Calculated properties

amorphous 78.8SiO2·21.2B2O3; r²SCAN+rVV10 (remark: a learned potential made the glass); average B Born effective charge Z*: 2.25 e; average O Born effective charge Z*: -1.57 e; average Si Born effective charge Z*: 3.23 e
amorphous 48.7Al2O3·19.3B2O3·31.9SiO2; r²SCAN+rVV10 (remark: a learned potential made the glass); average Al Born effective charge Z*: 2.75 e; average B Born effective charge Z*: 2.17 e; average O Born effective charge Z*: -1.69 e; average Si Born effective charge Z*: 3.18 e
amorphous Si67B19Al14 oxynitride with 60% N; r²SCAN+rVV10 (remark: a learned potential made the glass); average Al Born effective charge Z*: 2.80 e; average B Born effective charge Z*: 2.00 e; average N Born effective charge Z*: -2.20 e; average O Born effective charge Z*: -1.87 e; average Si Born effective charge Z*: 3.20 e
amorphous Sn70Mg30 oxide; r²SCAN+rVV10 (remark: a learned potential made the glass); average Mg Born effective charge Z*: 2.15 e; average O Born effective charge Z*: -2.02 e; average Sn Born effective charge Z*: 3.99 e
amorphous 70Ta2O5·30La2O3; r²SCAN+rVV10 (remark: a learned potential made the glass); average La Born effective charge Z*: 4.44 e; average O Born effective charge Z*: -2.45 e; average Ta Born effective charge Z*: 5.80 e
amorphous 42.2La2O3·19.8Al2O3·27.6ZrO2·10.3Sc2O3; r²SCAN+rVV10 (remark: a learned potential made the glass); average Al Born effective charge Z*: 2.76 e; average La Born effective charge Z*: 4.10 e; average O Born effective charge Z*: -2.44 e; average Sc Born effective charge Z*: 3.62 e; average Zr Born effective charge Z*: 4.83 e
non-crystalline Si–Al–Mg–Sr–O–N (18.6 at.% Si, 10.2 at.% Al, 10.2 at.% Mg, 5.3 at.% Sr, 31.2 at.% O and 24.5 at.% N); r²SCAN+rVV10 (remark: a learned potential made the glass); average Al Born effective charge Z*: 2.63 e; average Mg Born effective charge Z*: 2.03 e; average N Born effective charge Z*: -2.26 e; average O Born effective charge Z*: -1.94 e; average Si Born effective charge Z*: 2.97 e; average Sr Born effective charge Z*: 2.49 e
amorphous Ga28Si20Ge8Se44; r²SCAN+rVV10 (remark: a learned potential made the glass); average Ga Born effective charge Z*: 2.15 e; average Ge Born effective charge Z*: 0.56 e; average Se Born effective charge Z*: -1.89 e; average Si Born effective charge Z*: 0.95 e